Simulation summary

formula; space group; case; functional; remark; result
orthorhombic zinc scandium indium selenide (ZnScInSe3); Cmcm, no. 63; (010)-oriented surface, outermost layer half a layer of In, subsurface 2 Se; r²SCAN+rVV10; -; out-of-plane displacement of outer indium atoms (positive away from the slab centre) -0.25 Å
orthorhombic magnesium scandium indium sulfide (MgScInS4); Imma, no. 74; Cr_Sc, sublattice concentration 1/4; HSE06; -; "length of lattice vector a 7.471 Å; cell length b 7.525 Å; c lattice constant 10.65 Å; ⟨d⟩ from the doped site to its 6 NNs 2.453 Å; lattice volume change on a per-atom basis -1.778 %"
hexagonal silver copper gallium oxide (AgCuGa2O4); P-6m2, no. 187; under biaxial strain of -1.2% in the (0001) plane; HSE06; -; ε⊥ (normal to the (0001) plane) 0.443 %
hexagonal La-Pt-In compound LaPt3In3; P6_3/m, no. 176; -; r2SCAN; -; "La-site field-gradient asymmetry parameter 0.00; EFG Vzz (In) 15.9 ×10²¹ V/m²; In-site field-gradient asymmetry parameter 0.32"
beta-Si3N4; P63/m; C on Si's site next to interstitial O; HSE06; "C_Si–O_i(+2) can rearrange into a lower defect; C_Si–O_i can rearrange into a lower defect; the host may rearrange around C_Si–O_i(+2)"; E_bind (EF at the VBM, > 0 is attractive) 1.19 eV
rhombohedral calcium gold phosphide (Ca2AuP); R-3m, no. 166; -; r²SCAN+rVV10; -; "number of electrons in occupied 5d states per Au atom 9.9; occupied Au 5d band centre relative to the VBM -3.60 eV; number of electrons in occupied 3p states per P atom 4.9; occupied P 3p band centre relative to the VBM -0.72 eV"
triclinic C12H10Cu3I3N6; P-1, no. 2; -; r²SCAN + SOC; -; "VB spin splitting 0.00 meV; valence-band linear Rashba/Dresselhaus spin-splitting coefficient 0.00 eV Å; spin-splitting energy ΔE (CB) 0.00 meV; spin-splitting coefficient α for conduction electrons 0.00 eV Å"
orthorhombic FeGeOTe; Pbcm, no. 57; -; r²SCAN+rVV10; -; calculated energy gap 0.23 eV
U3Sb4; I-43d; -; r²SCAN+rVV10; -; "uranium 6d density of states at the Fermi energy per eV per uranium atom 0.26; uranium 5f density of states at the Fermi energy per eV per uranium atom 0.91; antimony 5s density of states at the Fermi energy per eV per antimony atom 0.010; antimony 5p density of states at the Fermi energy per eV per antimony atom 0.23"
Pd2PtZn4; Cmmm; -; r2SCAN; -; "Re εr at 633 nm wavelength -11; Im(ε) at 633 nm 12"
B1 lanthanum bismuthide (100) on orthorhombic Ba5Sb4(100); -; -; r²SCAN+rVV10; -; "minimum distance across the interface d_min 3.12 Å; interface dipole potential -0.348 eV"
orthorhombic potassium cobalt sulfide (K2CoS2); Ibam, no. 72; -; r²SCAN+rVV10; -; "mean Bader charge on potassium atoms 0.80 e; mean Bader charge on cobalt atoms 0.83 e; mean Bader charge on sulfur atoms -1.22 e"
cubic calcium zinc tungsten oxide (Ca2ZnWO6); Fm-3m, no. 225; -; r2SCAN; doubtful; directionally averaged hole effective mass (harmonic mean) 0.670 mₑ
MgZnS2; Cm; -; r2SCAN; -; "elastic modulus c11 119 GPa; elastic modulus c12 37.6 GPa; elastic modulus c13 49.3 GPa; elastic modulus c22 113 GPa; elastic modulus c23 52.4 GPa; elastic modulus c33 104 GPa"
InAlPSb; P3m1; (11-20) surface, 4.2 Å film; r2SCAN; -; CBM depth below vacuum 3.63 eV
orthorhombic Ca2VO4Cl; Pbcm, no. 57; v_O, 8e (0.46, 0.23, 0.62); r²SCAN with HSE06 band edges; further charges may be stable; "unpaired electron number in the q = +2 state 0.00; unpaired electron number in the q = +1 state 1; unpaired electron number in the q = 0 state 0.00"
TlCuMnTeSe2; P21/m; -; r2SCAN; -; average volume per atom 24.1 Å^3/atom
monoclinic Rh-Zn-Ga compound Rh2Zn6Ga; C2/m, no. 12; -; r2SCAN; -; average volume per atom 13.7 Å^3/atom
monoclinic indium aluminum arsenide (InAl4As5); P2_1, no. 4; -; r²SCAN+rVV10; -; formation energy from the elements -0.56 eV per atom
CsMoF4; P21/c; -; HSE06; -; largest unsigned sphere-projected magnetic moment among molybdenum sites 1.70 Bohr magnetons
orthorhombic barium cadmium tin oxide (BaCdSnO4); Pmc2_1, no. 26; -; MACE-MPA-0 (machine-learned potential); -; B0 67 GPa
monoclinic potassium lithium scandium chloride (K2LiScCl6); P2_1/c, no. 14; -; r²SCAN+rVV10; -; average volume per atom 24.1 Å^3/atom
rhombohedral La-Pd-Ag compound La2Pd15Ag2; R-3m, no. 166; -; r2SCAN; -; "⟨V_Bader⟩(La) 20.8 Å3; ⟨V_Bader⟩(Pd) 17.0 Å3; ⟨V_Bader⟩(Ag) 16.6 Å3"
monoclinic silver zinc gallium telluride (AgZnGaTe3); Cm, no. 8; -; r²SCAN+rVV10; -; formation energy from the elements -0.36 eV per atom
tetragonal yttrium nickel iridium silicide (YNiIrSi2); I-4m2, no. 119; -; r2SCAN; -; "DOS at the Fermi level (SOC included) 0.36 per eV per atom; cohesive energy Ec including the spin-orbit interaction 5.85 eV per atom"
trigonal actinium magnesium plutonium oxide (AcMgPuO6); P312, no. 149; -; r²SCAN+U; -; "plutonium site moment 1.25 Bohr magnetons; oxygen site moment -0.08 Bohr magnetons"
monoclinic antimony trisulfide; P2_1/c, no. 14; under biaxial strain of +1.6% in the (010) plane; r²SCAN+D3(BJ); -; "strain energy Es 2.795 meV/atom; mean in-plane stress (negative in compression) 1.050 GPa"
tetragonal MoGeSi; P4/nmm, no. 129; -; r2SCAN; -; formation energy from the elements -0.14 eV per atom
Nb2MoZn; P4/mmm; -2.25% uniaxial strain along [110]; optB88-vdW; -; calculated energy gap 0.00 eV
tetragonal Hf-Ti-V compound HfTi2V; P4/mmm, no. 123; -; r2SCAN; -; "magnitude of the Hf spin magnetic moment with spin-orbit coupling 0.18 Bohr magnetons; magnitude of the V spin magnetic moment with spin-orbit coupling 2.18 Bohr magnetons"
tetragonal Zn4SSeTe2; I-42m, no. 121; -; HSE12+SOC; -; calculated minimum direct band gap 1.988 eV
monoclinic Fe2AsTe3; Pm, no. 6; -; r2SCAN; -; elastic modulus c46 1.1 GPa